Calculated properties

## ordered MgTe0.75Se0.25 (P-4m2)
an optimally tuned hybrid (PBE-based, with a spin-orbit correction) results
computed energy difference ΔEg between the smallest direct and fundamental band gaps using the optimally tuned (OT) hybrid: 0.00 eV

## BaCu2GeSe4 (P3121)
an optimally tuned hybrid (PBE-based, with a spin-orbit correction) results
computed energy difference ΔEg between the smallest direct and fundamental band gaps using the optimally tuned (OT) hybrid: 0.02 eV

## CaC2 (I4/mmm)
an optimally tuned hybrid (PBE-based) results
computed energy difference ΔEg between the smallest direct and fundamental band gaps using the optimally tuned (OT) hybrid: 1.22 eV
optimally tuned short-range exact-exchange fraction: 37.3 %
spread Ω of the Wannier function used in the optimal tuning: 1.70 Å²

## BaSr4Au2O8 (I4/mmm)
an optimally tuned hybrid (PBE-based, with a spin-orbit correction) results
computed energy difference ΔEg between the smallest direct and fundamental band gaps using the optimally tuned (OT) hybrid: 0.00 eV